Simulation summary

[r2SCAN] Co₀.₅₂Fe₀.₃₅B₀.₁₃ glass (remark: a learned potential made the glass): mass density (ρ) = 8.079 g/cm3, average coordination number = 12.45, bond length (mean) = 2.475 angstrom, energy of formation from the elements = 0.032 eV/atom
[r²SCAN+D4] trigonal F₆Li₂Zr [P3̄1m]: modulus of rigidity = 42 GPa, Young modulus = 105 GPa
[r²SCAN with HSE06 band edges] orthorhombic Ag₂S₄SiSr [I222], substitutional La impurity at the Sr site, in the growth that favours it most (remark: further charges may be stable): defect formation energy with EF halfway between the VBM and CBM = 1.32 eV
[r2SCAN] tetragonal Al₄Pt₃TiY₂ [P4̄m2]: worst-axis ρ0λ = 22.9 ×10⁻¹⁶ Ω m²